Simulation summary

Co1 Na6 O4 in P63mc | r²SCAN | largest atomic magnetic moment: 2.33 μ_B | saturation magnetization: 0.00 T | energy gain of the FM state over the most stable alternative spin configuration: -2 meV per magnetic atom
F8 In1 Na1 Ni2 in C2/m | r²SCAN+U (remark: the magnetic order is undecided) | largest atomic magnetic moment: 1.74 μ_B | saturation magnetization: 0.30 T | energy gain of the FM state over the most stable alternative spin configuration: 0.0 meV per magnetic atom